Computed values

| Crystal | Method | Remark | Result | experimental value |
|---|---|---|---|---|
| Lu(0001)/4H SiC(0001)B interface, fit 2 | r²SCAN+rVV10 | this method failed a lab check: work of separation | work of interfacial separation 5.06 J/m^2 | - |
| AlN(10-10)/CaTe(100) interface | r²SCAN+rVV10 | - | work of interfacial separation 0.75 J/m^2; shortest nearest-neighbour distance across the interface 2.47 Å; interface dipole (ID) 0.47 eV | - |
| FeCo(110)/ThNi$_{2}$(10-10) interface | r²SCAN+rVV10 | - | work of interfacial separation 4.56 J/m^2; shortest nearest-neighbour distance across the interface 2.32 Å; work function of FeCo minus that of ThNi$_{2}$ 0.287 eV | - |
| MoO$_{3}$(100)/LaCuOSe(100) interface | r²SCAN+rVV10 | - | work of interfacial separation 0.743 J/m^2; shortest nearest-neighbour distance across the interface 2.44 Å; interface dipole (ID) 2.66 eV | - |
| Pmn21 WTe2(001) on Pnma Sr2Sn(101) | r²SCAN+rVV10 | this method failed a lab check: work of separation | work of interfacial separation 1.05 J/m^2 | - |
| Nb(110) deposited on TiO2-terminated SrTiO$_{3}$(001) | r²SCAN+rVV10 | this method failed a lab check: a work of adhesion's change between two substrates | work of separation (WoS) 2.57 J/m^2; work of adhesion (limited to the metal's work of cohesion) 2.57 J/m^2; wetting angle 88 deg | - |
| InSb(111)A/PtS$_{2}$(0001) interface | r²SCAN+rVV10 | - | work of interfacial separation 0.375 J/m^2; shortest nearest-neighbour distance across the interface 3.01 Å | - |
| NiO(100)/hexagonal CuAlO$_{2}$(10-10) interface | r²SCAN+rVV10 | - | work of interfacial separation 0.931 J/m^2; shortest nearest-neighbour distance across the interface 2.20 Å; interface dipole (ID) 0.386 eV | - |
| tetragonal HfO$_{2}$(100)/NiSi$_{3}$P$_{4}$(102) interface | r²SCAN+rVV10 | - | work of interfacial separation 1.55 J/m^2; shortest nearest-neighbour distance across the interface 1.67 Å; interface dipole (ID) -3.33 eV | - |
| Ni(001) on CaO(001) (rock salt structure) | r²SCAN+rVV10 | this method failed a lab check: a work of adhesion's change between two substrates | work of separation (WoS) 1.14 J/m^2; work of adhesion (limited to the metal's work of cohesion) 1.14 J/m^2; wetting angle 127 deg | Ni on CaO: work of adhesion 0.697 J/m² (liquid metal, sessile drop) |
| SeO$_{2}$(100)/WSe$_{2}$(0001) interface | r²SCAN+rVV10 | - | work of interfacial separation 0.181 J/m^2; shortest nearest-neighbour distance across the interface 2.89 Å; interface dipole (ID) -0.0797 eV | - |
| Al(111)/Zr(0001) interface | r²SCAN+rVV10 | - | work of interfacial separation 3.22 J/m^2; shortest nearest-neighbour distance across the interface 2.72 Å; work function of Al minus that of Zr -0.294 eV | - |
| R-3m NaHoS2(10-14) on P63/mmc WSe2(0001) | r²SCAN+rVV10 | - | work of interfacial separation 0.327 J/m^2; shortest nearest-neighbour distance across the interface 3.54 Å; interface dipole (ID) 0.0216 eV | - |
| Immm Na2PtO2(011) on P63mc GaN(10-10) | r²SCAN+rVV10 | - | work of interfacial separation 1.63 J/m^2; shortest nearest-neighbour distance across the interface 2.10 Å; interface dipole (ID) -3.86 eV | - |
| LaCuOSe(101)/c-BN(100) interface | r²SCAN+rVV10 | - | work of interfacial separation 1.52 J/m^2; shortest nearest-neighbour distance across the interface 1.39 Å; interface dipole (ID) -2.61 eV | - |
| AlB2-type YSi$_{2}$(10-11)/InGaN$_{2}$(100) [wurtzite (11-20)] interface, fit 2 | r²SCAN+rVV10 | this method failed a lab check: work of separation | work of interfacial separation 1.91 J/m^2 | - |